Formula; Symmetry; Case; Method; Remark; Result
Fd-3m Si(100) on P213 FeSi(100); -; -; r2SCAN+rVV10; -; "work of separation 3.12 J/m²; minimum atom–atom distance between film and substrate 2.21 Å; interface dipole 0.19 eV"
Y2CrMnSi2C; Cm; -; r2SCAN; -; "orbital-resolved DOS at E_F for Y 4d (eV⁻¹ per Y atom) 0.19; orbital-resolved DOS at E_F for Cr 3d (eV⁻¹ per Cr atom) 0.46; orbital-resolved DOS at E_F for Mn 3d (eV⁻¹ per Mn atom) 0.37; orbital-resolved DOS at E_F for Si 3p (eV⁻¹ per Si atom) 0.12; orbital-resolved DOS at E_F for C 2p (eV⁻¹ per C atom) 0.075"
hexagonal Ti(0001) on top of half-Heusler ZrCoBi(110); -; -; r2SCAN+rVV10; -; "minimum atom–atom distance between film and substrate 2.50 Å; interface dipole 1.13 eV"
Sr₃Mn₂O₈ (strontium manganese oxide); R3̄m, no. 166; (011̄2) surface, outermost layer O, subsurface Sr, O and Mn, from the bulk band edges; r2SCAN+U; -; surface ionisation energy 5.27 eV
hexagonal Zr(101̄0) on top of tetragonal Ga₂Te₅(100); -; -; r2SCAN+rVV10; -; "minimum atom–atom distance between film and substrate 2.75 Å; interface dipole -1.88 eV"
hexagonal Ru(0001) on top of tetragonal BaHI(001); -; -; r2SCAN+rVV10; -; "minimum atom–atom distance between film and substrate 2.73 Å; interface dipole 1.24 eV"
LaFeSi; Pnma; -; r2SCAN; -; "free-carrier plasma frequency 1.56 eV; rms Fermi velocity ⟨v_F²⟩^(1/2) 1.86 ×10⁵ m/s; product of resistivity and mean free path 40.8 ×10⁻¹⁶ Ω m²; minimum plasma energy ħω_p 1.36 eV; largest principal plasma frequency 1.82 eV; ρλ product along the best axis 31.0 ×10⁻¹⁶ Ω m²"
TiMnO3; R3c; -; HSE06; not the ground state; computed bandgap 2.77 eV
Mn-Ni-Pd compound MnNi₂Pd₆; C2/m, no. 12; -; r2SCAN+SOC; -; μ_orb of Ni (spins ∥ b) 0.073 Bohr magnetons
MgAl4O7; C2/c; -; r2SCAN; has imaginary modes; "frequency of the most unstable phonon mode -29 1/cm; upper limit of the phonon spectrum 995 1/cm; highest LO phonon frequency at Γ 995 1/cm"
a-ZrO₂–MoW interface; -; -; r2SCAN; "a learned potential made the glass; this method failed a lab check: effective work function on HfO₂"; Φ_m,eff 3.94 eV
Cr₂Pt₉Sb (chromium platinum antimonide); P4/mmm, no. 123; -; r2SCAN; -; "free-carrier plasma frequency 3.24 eV; rms Fermi velocity ⟨v_F²⟩^(1/2) 2.46 ×10⁵ m/s; product of resistivity and mean free path 13.4 ×10⁻¹⁶ Ω m²; minimum plasma energy ħω_p 2.53 eV; largest principal plasma frequency 3.54 eV; ρλ product along the best axis 11.6 ×10⁻¹⁶ Ω m²"
TbIr₂Ge₂ (terbium iridium germanide); P4/nmm, no. 129; -; r2SCAN; -; computed bandgap 0.00 eV
Ca₁₀Ge₁₆B₆O₅₁; Pba2, no. 32; on the r2SCAN structure; G0W0@r2SCAN, plus r2SCAN's shift by spin-orbit coupling; -; computed lowest direct bandgap 6.20 eV
Pb5S3Se2; R-3m; -4.5% uniaxial strain along [0001], other dimensions held; PBEsol; -; lowest zone-center optical phonon frequency (negative if imaginary) 37.84 1/cm
MnFe₁₄Ge (manganese iron germanide); Cmmm, no. 65; -; r2SCAN; -; modulus of rigidity (G) 64 GPa